Calculated properties

1. Li2BeSiTe4 (I-4, tetragonal), 600 K: r²SCAN+rVV10 phonon frequency at 50% of cumulative κ_lat (grain size 100 nm) 41 1/cm, phonon frequency at 90% of cumulative κ_lat (grain size 100 nm) 91 1/cm
2. LaHICl (P63mc), at 300 K: r²SCAN+rVV10 phonon frequency at 50% of cumulative κ_lat (grain size 100 nm) 58 1/cm, phonon frequency at 90% of cumulative κ_lat (grain size 100 nm) 129 1/cm
3. BiAu3O6 (C2/m, monoclinic), 600 K: r2SCAN phonon frequency at 50% of cumulative κ_lat (grain size 100 nm) 61 1/cm, phonon frequency at 90% of cumulative κ_lat (grain size 100 nm) 407 1/cm
4. Cu2ZnSiTe3S (Cm), at 600 K: r2SCAN phonon frequency at 50% of cumulative κ_lat (grain size 100 nm) 44 1/cm, phonon frequency at 90% of cumulative κ_lat (grain size 100 nm) 79 1/cm
5. Mg3In2Se6 (R3, rhombohedral), 300 K: r²SCAN+rVV10 phonon frequency at 50% of cumulative κ_lat (grain size 100 nm) 37 1/cm, phonon frequency at 90% of cumulative κ_lat (grain size 100 nm) 99 1/cm
6. nickel monosilicide (Pmmn, orthorhombic), 600 K: r2SCAN phonon frequency at 50% of cumulative κ_lat (grain size 100 nm) 116 1/cm, phonon frequency at 90% of cumulative κ_lat (grain size 100 nm) 207 1/cm
7. Cu2BeSiS4 (I-42m, tetragonal), 600 K: r2SCAN phonon frequency at 50% of cumulative κ_lat (grain size 100 nm) 70 1/cm, phonon frequency at 90% of cumulative κ_lat (grain size 100 nm) 181 1/cm
8. zinc orthosilicate-V (Imma, orthorhombic), 300 K: r2SCAN phonon frequency at 50% of cumulative κ_lat (grain size 100 nm) 81 1/cm, phonon frequency at 90% of cumulative κ_lat (grain size 100 nm) 290 1/cm
9. BiCoO(PO4) (P21/c), at 600 K: r²SCAN+U phonon frequency at 50% of cumulative κ_lat (grain size 100 nm) 48 1/cm, phonon frequency at 90% of cumulative κ_lat (grain size 100 nm) 379 1/cm
10. sodalite-type Li4Ga3Si3O12Cl, 600 K: r2SCAN phonon frequency at 50% of cumulative κ_lat (grain size 100 nm) 60 1/cm, phonon frequency at 90% of cumulative κ_lat (grain size 100 nm) 101 1/cm
11. HgCdS2 (Pna21, orthorhombic), 300 K: r²SCAN+rVV10 phonon frequency at 50% of cumulative κ_lat (grain size 100 nm) 46 1/cm, phonon frequency at 90% of cumulative κ_lat (grain size 100 nm) 106 1/cm
12. Ga4SnO8 (C2/m, monoclinic), 600 K: r2SCAN phonon frequency at 50% of cumulative κ_lat (grain size 100 nm) 106 1/cm, phonon frequency at 90% of cumulative κ_lat (grain size 100 nm) 263 1/cm
13. Na5ReO6 (C2/m, monoclinic), 300 K: r2SCAN phonon frequency at 50% of cumulative κ_lat (grain size 100 nm) 81 1/cm, phonon frequency at 90% of cumulative κ_lat (grain size 100 nm) 297 1/cm
14. LiAg3Ru2O6 (C2/m, monoclinic), 600 K: r2SCAN phonon frequency at 50% of cumulative κ_lat (grain size 100 nm) 68 1/cm, phonon frequency at 90% of cumulative κ_lat (grain size 100 nm) 199 1/cm
15. La2WO6 (P212121), at 600 K: r2SCAN phonon frequency at 50% of cumulative κ_lat (grain size 100 nm) 45 1/cm, phonon frequency at 90% of cumulative κ_lat (grain size 100 nm) 162 1/cm
16. Ag2CuMnO4 (P2/m, monoclinic), 600 K: r²SCAN+U phonon frequency at 50% of cumulative κ_lat (grain size 100 nm) 126 1/cm, phonon frequency at 90% of cumulative κ_lat (grain size 100 nm) 352 1/cm
17. K3DySi2O7 (P63/mcm, hexagonal), 300 K: r2SCAN phonon frequency at 50% of cumulative κ_lat (grain size 100 nm) 55 1/cm, phonon frequency at 90% of cumulative κ_lat (grain size 100 nm) 325 1/cm
18. Na2TiO3 (C2/c), at 300 K: r2SCAN phonon frequency at 50% of cumulative κ_lat (grain size 100 nm) 100 1/cm, phonon frequency at 90% of cumulative κ_lat (grain size 100 nm) 338 1/cm
19. chromium thiobromide (Pmmn, orthorhombic), 300 K: r²SCAN+rVV10 phonon frequency at 50% of cumulative κ_lat (grain size 100 nm) 101 1/cm, phonon frequency at 90% of cumulative κ_lat (grain size 100 nm) 224 1/cm
20. silver aluminum ditelluride (Pmn21, orthorhombic), 300 K: r²SCAN+rVV10 phonon frequency at 50% of cumulative κ_lat (grain size 100 nm) 50 1/cm, phonon frequency at 90% of cumulative κ_lat (grain size 100 nm) 127 1/cm
21. LaAlSe2 (Pm, monoclinic), 600 K: r2SCAN phonon frequency at 50% of cumulative κ_lat (grain size 100 nm) 70 1/cm, phonon frequency at 90% of cumulative κ_lat (grain size 100 nm) 124 1/cm
22. Zn2GeSiAs4 (I-4, tetragonal), 300 K: r2SCAN phonon frequency at 50% of cumulative κ_lat (grain size 100 nm) 69 1/cm, phonon frequency at 90% of cumulative κ_lat (grain size 100 nm) 156 1/cm
23. Cu2C3S3 (P-1), at 300 K: r2SCAN phonon frequency at 50% of cumulative κ_lat (grain size 100 nm) 74 1/cm, phonon frequency at 90% of cumulative κ_lat (grain size 100 nm) 274 1/cm
24. cobaltous chromate (Cmcm, orthorhombic), 600 K: r²SCAN+U phonon frequency at 50% of cumulative κ_lat (grain size 100 nm) 93 1/cm, phonon frequency at 90% of cumulative κ_lat (grain size 100 nm) 221 1/cm
25. RbScO2 (R-3m, rhombohedral), 300 K: r2SCAN phonon frequency at 50% of cumulative κ_lat (grain size 100 nm) 122 1/cm, phonon frequency at 90% of cumulative κ_lat (grain size 100 nm) 317 1/cm
26. InGaVF6 (P312, trigonal), 300 K: r²SCAN+U phonon frequency at 50% of cumulative κ_lat (grain size 100 nm) 90 1/cm, phonon frequency at 90% of cumulative κ_lat (grain size 100 nm) 262 1/cm
27. RbInTe2 (I4/mcm, tetragonal), 300 K: r²SCAN+rVV10 phonon frequency at 50% of cumulative κ_lat (grain size 100 nm) 38 1/cm, phonon frequency at 90% of cumulative κ_lat (grain size 100 nm) 89 1/cm
28. KTbGeS4 (P21, monoclinic), 300 K: r²SCAN+rVV10 phonon frequency at 50% of cumulative κ_lat (grain size 100 nm) 39 1/cm, phonon frequency at 90% of cumulative κ_lat (grain size 100 nm) 134 1/cm
29. GdCuO2 (P63/mmc), at 600 K: r2SCAN phonon frequency at 50% of cumulative κ_lat (grain size 100 nm) 59 1/cm, phonon frequency at 90% of cumulative κ_lat (grain size 100 nm) 153 1/cm
30. Ca2PtRhO6 (C2/m), at 300 K: r2SCAN phonon frequency at 50% of cumulative κ_lat (grain size 100 nm) 131 1/cm, phonon frequency at 90% of cumulative κ_lat (grain size 100 nm) 306 1/cm
31. Lu(SeO3)Cl (Pnma, orthorhombic), 600 K: r2SCAN phonon frequency at 50% of cumulative κ_lat (grain size 100 nm) 47 1/cm, phonon frequency at 90% of cumulative κ_lat (grain size 100 nm) 186 1/cm
32. Dy3CuSnSe7 (P63, hexagonal), 600 K: r2SCAN phonon frequency at 50% of cumulative κ_lat (grain size 100 nm) 32 1/cm, phonon frequency at 90% of cumulative κ_lat (grain size 100 nm) 96 1/cm